Computed values

| Formula | Symmetry | Method | Electron DOS mass mde [mₑ] | Effective DOS Nc (T = 300 K) [cm⁻³] | ΔE to next CB (same spin) [eV] | mh* [mₑ] | Hole DOS effective mass [mₑ] | Effective density of states in the valence band at 300 K [cm⁻³] |
|---|---|---|---|---|---|---|---|---|
| VBr2Cl | Cmcm | r2SCAN+U+rVV10 | 5.8 | 3.5e+20 | 0.00 | 5.3 | 8.1 | 5.8e+20 |